rhombohedral Co3AgPt2Sb6 (R-3) by PET-OMat-S (machine-learned potential) → volume 19.3 Å³ per atom
cubic CuMn5S8 (F-43m) by r2SCAN → absorption of a small sphere in water (400 to 700 nm) 16 μm²/μm³, absorption of a small sphere in water (700 to 1350 nm) 11 μm²/μm³
orthorhombic HfPt5 (Cmmm) by r2SCAN → lowest optical phonon at the zone centre (negative if imaginary) 90.93 cm⁻¹
orthorhombic Sr4Al5Cd (Amm2) by rMS-RPBEl (remark: doubtful: it includes the strain energy of another functional's geometry) → formation energy -0.19 eV per atom
YPdIn6 (P4/mmm) by r2SCAN → field gradient Vzz (Y) 4.35 ×10²¹ V/m², field gradient's asymmetry (Y) 0.00
monoclinic CaSe2 (C2/c) by r²SCAN+rVV10 → electron mass (along a) 0.073 m_e, electron mass (along b) 0.32 m_e, electron mass (normal to the ab plane) 14 m_e
monoclinic Ba3Sc2P4 (C2/c) by r2SCAN → formation energy -1.41 eV per atom
hexagonal Fe4Ni3 (P6/mmm) by r2SCAN → width of hyperbolic range 0.00 eV, mean interband ε2 from 800 to 2500 nm 32
trigonal SrRh2O6 (P-31m) by MACE-MPA-0 (machine-learned potential) → shear modulus (Hill average) 31.21 GPa, Young's modulus (Hill average) 83.02 GPa, elastic constant C11 166.8 GPa, elastic constant C12 79.26 GPa, elastic constant C13 49.97 GPa, elastic constant C33 90.10 GPa
Ga4AlBN6 (R3) by PBEsol → static dielectric constant 10.3
Re2Co21B6 (Fm-3m) by r2SCAN → net magnetic moment 0.82 μB per atom
monoclinic Sn3GeO5 (P21) by r2SCAN → mean electron effective mass 0.80 electron masses